We ran r2SCAN on Mg3AgIn12 (P4/mmm) and found that its Poisson's ratio is 0.43, its crystallographic density Dx is 6.72 g/cm^3 and its B is 46.6 GPa.